| formula | space group | case | functional | remark | result |
|---|---|---|---|---|---|
| rutile GeO$_{2}$ | - | F-vacancy pair (F$_{O}$–V$_{Ge}$) | PBE0 | F_O–v_Ge(+1) can rearrange into a lower defect; the host may rearrange around F_O–v_Ge(+1); the host may rearrange around F_O–v_Ge(0); F_O–v_Ge can rearrange into a lower defect | (+/0) level relative to the valence band maximum 1.60 eV |
| Cl$_{6}$HgSr | #2 | - | r²SCAN+rVV10 | - | energy above the convex hull 94 meV/atom; E$_{coh}$ per atom 2.69 eV atom⁻¹; mass per unit volume 3.69 g/cm3; formation energy E$_{f}$ calculated with spin–orbit coupling (SOC) -1.372 eV atom⁻¹ |
| AgCaClS | #160 | - | optPBE-vdW | without LO-TO splitting | highest Γ-point phonon frequency 239 cm⁻¹ |
| Cs2BaPu3O12 | P-1 | - | r²SCAN+U | - | formation energy from the elements -2.6 eV atom⁻¹ |
| AuPd$_{2}$Pt$_{3}$ | #12 | - | r2SCAN meta-GGA | - | lightness (L*) 88; CIELAB a* (+ red, − green) 0.00; color parameter b* 5; metric chroma C*$_{ab}$ 5 |
| RuSnZr | #129 | - | r2SCAN meta-GGA | - | Bader partial charge averaged over Zr sites 1.52 e; Bader partial charge averaged over Ru sites -1.06 e; Bader partial charge averaged over Sn sites -0.46 e |
| Cr$_{3}$GaSe$_{8}$Zn$_{2}$ | #166 | temperature: 300 K | r2SCAN meta-GGA | - | lattice thermal conductivity 7.7 W/(m K); κ$_{L}$ (isotopically pure) 7.9 W/(m K); lattice thermal conductivity at a crystallite size of 100 nm 3.7 W/(m K); lattice component of thermal diffusivity 4.2 mm²/s; C$_{V}$ per unit volume 1.84 MJ/(m³ K); heat-capacity-weighted phonon–phonon linewidth in per cent of frequency 1.1 |
| HgSeTe$_{5}$Zn$_{5}$ | #8 | neutral Te vacancy (site 2 of 5), 36-atom host supercell | r2SCAN meta-GGA | - | average displacement of first-nearest-neighbor atoms away from the defect site -0.243 Å; maximum host-atom displacement Δr$_{max}$ 1.342 Å |